V$_2$FeCoP$_2$ (Pmc2$_1$) / r²SCAN / V/N 11 Å^3/atom